Simulation summary

* lanthanum gold sulfide La₂AuS₄ (P2₁/c, monoclinic): r²SCAN mean atomic volume 23.2 Å³/atom
* LaNpO₄(OH)₂ (P1̄, triclinic): r²SCAN mean atomic volume 13.3 Å³/atom
* In4P2AsSb (P3m1): PET-OMat-S (machine-learned potential) mean atomic volume 29.7 Å³/atom
* Ga-Bi compound GaBi (I4/m, tetragonal), at 1 GPa: r²SCAN mean atomic volume 25.6 Å³/atom